- CaTiWO6 (P-31c): HSE06 hybrid DFT electronic permittivity 4.19, refractive index 2.05, birefringence 0.389, reflectance below the gap 0.118, electronic polarisability 14.0 Å³ per formula unit
- Na2Sn(OH)6 (R-3): HSE06 hybrid DFT electronic permittivity 2.46, refractive index 1.57, birefringence 0.002, reflectance below the gap 0.049, electronic polarisability 10.9 Å³ per formula unit; vs experiment: refractive index 1.582 (at 589 nm, greatest principal value)